Calculated properties

GaAl4Sb5 (Imm2) by r2SCAN+SOC (remark: The undoped crystal's own electrons and holes change the coefficient by 10 μV/K or more up to 10¹⁸ per cm³ at 900 K, and the second set's often at heavier doping and lower temperature too. Those values hang on the gap, and on giving electrons and holes the same relaxation time. r2SCAN usually makes a gap too narrow. HSE06 gives these bands a gap of 1.38 eV) => undoped conductivity over relaxation time (600 K) 0.00016 ×10¹⁸ per Ω m s, undoped conductivity over relaxation time (900 K) 0.011 ×10¹⁸ per Ω m s
Ca3SiO (Imma) by r2SCAN+SOC (remark: The undoped crystal's own electrons and holes change the coefficient by 10 μV/K or more up to 10¹⁸ per cm³ at 600 K and up to 10¹⁹ at 900 K, and the second set's often at heavier doping and lower temperature too. Those values hang on the gap, and on giving electrons and holes the same relaxation time. r2SCAN usually makes a gap too narrow. HSE06 gives these bands a gap of 0.58 eV) => undoped conductivity over relaxation time (c, 300 K) 0.0046 ×10¹⁸ per Ω m s, undoped conductivity over relaxation time (c, 600 K) 0.27 ×10¹⁸ per Ω m s, undoped conductivity over relaxation time (c, 900 K) 1.3 ×10¹⁸ per Ω m s
CaCuP (P63/mmc) by r2SCAN+SOC (remark: The undoped crystal's own electrons and holes change the coefficient by 10 μV/K or more up to 10¹⁹ per cm³ at 300 K, up to 10²⁰ at 600 K and up to 10²⁰ at 900 K, and the second set's often at heavier doping and lower temperature too. Those values hang on the overlap, and on giving electrons and holes the same relaxation time. r2SCAN can close a real gap. HSE06 gives these bands a gap of 0.40 eV) => undoped conductivity over relaxation time (a, 300 K) 6.6 ×10¹⁸ per Ω m s, undoped conductivity over relaxation time (a, 600 K) 14 ×10¹⁸ per Ω m s, undoped conductivity over relaxation time (a, 900 K) 23 ×10¹⁸ per Ω m s, undoped conductivity over relaxation time (c, 300 K) 1.9 ×10¹⁸ per Ω m s, undoped conductivity over relaxation time (c, 600 K) 4.0 ×10¹⁸ per Ω m s, undoped conductivity over relaxation time (c, 900 K) 6.7 ×10¹⁸ per Ω m s
Y3In3ZrSe8 (R-3m) by HSE06+SOC => undoped conductivity over relaxation time (a, 300 K) 0.00014 ×10¹⁸ per Ω m s, undoped conductivity over relaxation time (a, 600 K) 0.037 ×10¹⁸ per Ω m s, undoped conductivity over relaxation time (a, 900 K) 0.29 ×10¹⁸ per Ω m s, undoped conductivity over relaxation time (c, 300 K) 0.00024 ×10¹⁸ per Ω m s, undoped conductivity over relaxation time (c, 600 K) 0.064 ×10¹⁸ per Ω m s, undoped conductivity over relaxation time (c, 900 K) 0.51 ×10¹⁸ per Ω m s
Au2SeS (Cm) by HSE06+SOC => undoped conductivity over relaxation time (300 K) 5.8e-05 ×10¹⁸ per Ω m s, undoped conductivity over relaxation time (600 K) 0.037 ×10¹⁸ per Ω m s, undoped conductivity over relaxation time (900 K) 0.42 ×10¹⁸ per Ω m s
PrRhC2 (Amm2) by r2SCAN+SOC (remark: The undoped crystal's own electrons and holes change the coefficient by 10 μV/K or more up to 10²¹ per cm³ at 300 K, up to 10²¹ at 600 K and up to 10²¹ at 900 K, and the second set's often at heavier doping and lower temperature too. Those values, of which some even have their sign reversed, hang on the overlap, and on giving electrons and holes the same relaxation time. r2SCAN can close a real gap) => undoped conductivity over relaxation time (a, 300 K) 120 ×10¹⁸ per Ω m s, undoped conductivity over relaxation time (a, 600 K) 130 ×10¹⁸ per Ω m s, undoped conductivity over relaxation time (a, 900 K) 130 ×10¹⁸ per Ω m s, undoped conductivity over relaxation time (b, 300 K) 100 ×10¹⁸ per Ω m s, undoped conductivity over relaxation time (b, 600 K) 100 ×10¹⁸ per Ω m s, undoped conductivity over relaxation time (b, 900 K) 100 ×10¹⁸ per Ω m s
Ca3Al2P4 (C2/c) by r2SCAN+SOC => undoped conductivity over relaxation time (900 K) 0.00034 ×10¹⁸ per Ω m s
cobalt diarsenide (Pnnm) by r2SCAN+SOC (remark: The undoped crystal's own electrons and holes change the coefficient by 10 μV/K or more up to 10²¹ per cm³ at 300 K, up to 10²¹ at 600 K and up to 10²¹ at 900 K, and the second set's often at heavier doping and lower temperature too. Those values, of which some even have their sign reversed, hang on the overlap, and on giving electrons and holes the same relaxation time. r2SCAN can close a real gap. HSE06 gives these bands no gap) => undoped conductivity over relaxation time (a, 300 K) 100 ×10¹⁸ per Ω m s, undoped conductivity over relaxation time (a, 600 K) 100 ×10¹⁸ per Ω m s, undoped conductivity over relaxation time (a, 900 K) 100 ×10¹⁸ per Ω m s, undoped conductivity over relaxation time (b, 300 K) 96 ×10¹⁸ per Ω m s, undoped conductivity over relaxation time (b, 600 K) 96 ×10¹⁸ per Ω m s, undoped conductivity over relaxation time (b, 900 K) 97 ×10¹⁸ per Ω m s
SrAg4Sb2 (R-3m) by HSE06+SOC => undoped conductivity over relaxation time (300 K) 76 ×10¹⁸ per Ω m s, undoped conductivity over relaxation time (600 K) 78 ×10¹⁸ per Ω m s, undoped conductivity over relaxation time (900 K) 82 ×10¹⁸ per Ω m s
SnSbBS4 (P21) by r2SCAN+SOC => undoped conductivity over relaxation time (best conducting, 900 K) 0.00017 ×10¹⁸ per Ω m s, undoped conductivity over relaxation time (second, 900 K) 0.00013 ×10¹⁸ per Ω m s, undoped conductivity over relaxation time (third, 900 K) 8.4e-05 ×10¹⁸ per Ω m s
K4P3 (Cmcm) by r2SCAN+SOC (remark: The undoped crystal's own electrons and holes change the coefficient by 10 μV/K or more up to 10²¹ per cm³ at 300 K, up to 10²¹ at 600 K and up to 10²¹ at 900 K, and the second set's often at heavier doping and lower temperature too. Those values, of which some even have their sign reversed, hang on the overlap, and on giving electrons and holes the same relaxation time. r2SCAN can close a real gap. HSE06 gives these bands no gap) => undoped conductivity over relaxation time (c, 300 K) 12 ×10¹⁸ per Ω m s, undoped conductivity over relaxation time (c, 600 K) 14 ×10¹⁸ per Ω m s, undoped conductivity over relaxation time (c, 900 K) 16 ×10¹⁸ per Ω m s
Ca2ZnN2 (I4/mmm) by r2SCAN+SOC (remark: The undoped crystal's own electrons and holes change the coefficient by 10 μV/K or more up to 10¹⁹ per cm³ at 900 K, and the second set's often at heavier doping and lower temperature too. Those values hang on the gap, and on giving electrons and holes the same relaxation time. r2SCAN usually makes a gap too narrow. HSE06 gives these bands a gap of 1.63 eV) => undoped conductivity over relaxation time (600 K) 0.0010 ×10¹⁸ per Ω m s, undoped conductivity over relaxation time (900 K) 0.043 ×10¹⁸ per Ω m s
SiAsSe3 (R-3) by HSE06+SOC => undoped conductivity over relaxation time (900 K) 0.00026 ×10¹⁸ per Ω m s
Bi3InS6 (Cmc21) by HSE06+SOC => undoped conductivity over relaxation time (a, 900 K) 0.0022 ×10¹⁸ per Ω m s, undoped conductivity over relaxation time (b, 900 K) 0.0012 ×10¹⁸ per Ω m s, undoped conductivity over relaxation time (c, 900 K) 0.0020 ×10¹⁸ per Ω m s
Te (R-3) by HSE06+SOC => undoped conductivity over relaxation time (600 K) 0.014 ×10¹⁸ per Ω m s, undoped conductivity over relaxation time (900 K) 0.34 ×10¹⁸ per Ω m s
carbon (R-3m) by r2SCAN+SOC (remark: The undoped crystal's own electrons and holes change the coefficient by 10 μV/K or more up to 10²⁰ per cm³ at 300 K, up to 10²⁰ at 600 K and up to 10²⁰ at 900 K, and the second set's often at heavier doping and lower temperature too. Those values, of which some even have their sign reversed, hang on the overlap, and on giving electrons and holes the same relaxation time. r2SCAN can close a real gap. HSE06 gives these bands no gap) => undoped conductivity over relaxation time (300 K) 17 ×10¹⁸ per Ω m s, undoped conductivity over relaxation time (600 K) 26 ×10¹⁸ per Ω m s, undoped conductivity over relaxation time (900 K) 33 ×10¹⁸ per Ω m s